r2SCAN+rVV10 gives tetragonal Mo₅Si₃(100) deposited on tetragonal Ca₄Sb₂O(001) a shortest film–substrate distance of 2.92 angstrom and a dipole potential step across the interface of 0.747 eV.